Formula, Space group, Method, E_form [eV per atom]
CdMnO3, #62, PBE, -1.4